Calculations on orthorhombic Zn$_2$MgY$_6$ (#71) with r2SCAN meta-GGA yield a total magnetic moment per atom of 0.00 Bohr magnetons per atom. Calculations on Fe5PtPd3Ni (P4mm) (-1.5% biaxial strain in the (100) plane) with DFT (PBEsol) yield a total magnetic moment per atom of 1.61 Bohr magnetons per atom. With r2SCAN meta-GGA, we obtain for intermetallic Y₈MnIn₃ (P6₃mc) a total magnetic moment per atom of 0.17 Bohr magnetons per atom. Calculations on monoclinic PtBa$_6$Sb$_2$N (#14) with r²SCAN+rVV10 yield a total magnetic moment per atom of 0.09 Bohr magnetons per atom. Calculations on tetragonal PrSCl (#129) with HSE06 hybrid DFT yield a total magnetic moment per atom of 0.67 Bohr magnetons per atom. With r²SCAN+rVV10, we obtain for monoclinic C$_{12}$H$_{10}$N$_2$NiO$_4$ (#15) a total magnetic moment per atom of 0.00 Bohr magnetons per atom. Calculations on tetragonal CoIrHf$_6$ (#139) with BEEF-vdW yield a total magnetic moment per atom of 0.12 Bohr magnetons per atom. Calculations on cubic vanadium nitride with r²SCAN-L (remark: in its own antiferromagnetic order) yield a total magnetic moment per atom of 0.00 Bohr magnetons per atom.